Computed values

[DFT-PBEsol] barium nickelate (BaNiO3) (P63mc, #186), (0001) plane strained biaxially by +2.25%: mean in-plane stress σ∥ (positive = tensile) = 4.334 GPa